First-principles data

Hf1 O6 Sr2 Ti1 (P4/mmm, No. 123) by CHGNet 0.3.0 (machine-learned potential) → unit cell volume 132.5 Å³, number of atoms in the cell 10, volume per atom 13.25 Å³
Na1 Rh1 S2 (P-3m1, No. 164) by GGA-PBEsol → volume of the conventional unit cell 70.17 Å³, number of atoms in the cell 4
Ru4 Si4 Zr3 (Immm, No. 71) by GGA-PBE → unit cell volume (Z = 2) 348.5 Å³
Mg2CdTe3 (Cc) by r²SCAN+rVV10 → unit cell volume 810.5 Å³, number of atoms in the cell 24
Cs1 Ga6 Sc12 Te12 (P-62m, No. 189) by r²SCAN+rVV10 → cell volume V 878.9 Å³, number of atoms in the cell 31, volume per atom 28.35 Å³
Bi1 Br6 Cd1 In1 (P312, No. 149) by r²SCAN+SOC → cell volume (9 atoms) 326.8 Å³
Au1 Cu1 O2 (P21/c, No. 14) by r²SCAN+U → volume of the conventional unit cell 104.6 Å³, number of atoms in the cell 8
I2 P4 S6 (P1, No. 1) by r²SCAN+D4 → cell volume 367.3 Å³, number of formula units Z 1